DFT results

crystal  space group  case  functional  remark  result
RbLi2OCl  P4/mmm, tetragonal  -  MACE-MPA-0+D3(BJ) (machine-learned potential)  -  energy of formation -1.6 eV/atom
KSrMn2Br8  P-3  -  r2SCAN+U+rVV10  -  net moment 0.8 μB/atom
RbYMnSe3  Cmcm, orthorhombic  -  r2SCAN+rVV10  -  electrons per atom (filled shells, Rb 4p) 6.0; band centre from the valence band top (filled shells, Rb 4p) -10.53 eV; electrons per atom (filled shells, Y 4d) 1.8; electrons per atom (filled shells, Mn 3d) 5.4; band centre from the valence band top (filled shells, Mn 3d) -2.49 eV; electrons per atom (filled shells, Se 4p) 4.9
CrNi2Ir  P4/mmm  -  r²SCAN  -  bulk modulus 224 GPa
Co3Al2B2  Cmmm, orthorhombic  -  GGA-PBEsol  -  lowest optical phonon at the zone centre (negative if imaginary) 120.0 cm⁻¹
CoPTe  Pca21  -  r²SCAN  -  elastic constant (C44) 84.6 GPa; elastic constant (C55) 93.2 GPa; elastic constant (C66) 84.6 GPa
BaRhAl9  P63/mmc, hexagonal  -  r²SCAN  -  interband ε2 (0.5 eV) 55; interband ε2 (0.75 eV) 50; interband ε2 (1 eV) 52; interband ε2 (1.25 eV) 53; interband ε2 (1.5 eV) 37; interband ε2 (2 eV) 32
Hf2SnS2Se4  P3m1, trigonal  +1.5% (0001) biaxial strain  rVV10  -  volume 26 Å³/atom
SrMg3Pd  Pm-3m, cubic  -  r²SCAN  -  net moment 0.1 μB/atom
kyawthuite (BiSbO4)  -  interstitial Bi, in the growth regime where the defect forms most readily  r2SCAN with HSE06 band edges  further charges may be stable  formation energy with Fermi level at valence band top (charge +5) -4.66 eV; formation energy with Fermi level at valence band top (charge +4) -3.85 eV; formation energy with Fermi level at valence band top (charge +3) -3.80 eV; formation energy with Fermi level at valence band top (charge +2) -0.59 eV; formation energy with Fermi level at valence band top (charge +1) 2.66 eV
TcAl6  Cmcm, orthorhombic  -  r²SCAN  -  bulk modulus 117 GPa
KSnAs  P63mc  -  r2SCAN + spin-orbit coupling  The undoped crystal's own electrons and holes change the coefficient by 10 μV/K or more up to 10¹⁸ per cm³ at 900 K, and the second set's often at heavier doping and lower temperature too. Those values hang on the gap, and on giving electrons and holes the same relaxation time. r2SCAN usually makes a gap too narrow. HSE06 gives these bands a gap of 0.87 eV  undoped Seebeck coefficient with scattering by density of states (600 K) -575 μV/K; undoped Seebeck coefficient with scattering by density of states (900 K) -361 μV/K
Y6Mg5Al  Cmmm, orthorhombic  -  r²SCAN  -  electrons per atom (filled shells, Y 4d) 2.4; band centre from the Fermi level (filled shells, Y 4d) -1.16 eV; electrons per atom (filled shells, Al 3p) 2.7; band centre from the Fermi level (filled shells, Al 3p) -1.68 eV
Pt_Er substitutional defect at the interface between Er3Si5(0001) and Si(111)  -  1.3×10¹⁴ cm⁻²  HSE  another sort of site lies lower; an idealized interface; the same calculation in r2SCAN failed its lab check  segregation energy (from the interior of Er3Si5) 0.16 eV
ordered Ba1.5Sr3.5In2  C2/m, monoclinic  -  r²SCAN  -  elastic constant (C44) 11.2 GPa; elastic constant (C55) 5.5 GPa; elastic constant (C66) 11.4 GPa; elastic constant (C15) -5.3 GPa; elastic constant (C25) 1.2 GPa; elastic constant (C35) -6.3 GPa
HfNi2Sn2  P4/nmm, tetragonal  -  r²SCAN  -  mean Bader basin volume (Hf) 17.0 Å³; mean Bader basin volume (Ni) 15.6 Å³; mean Bader basin volume (Sn) 20.9 Å³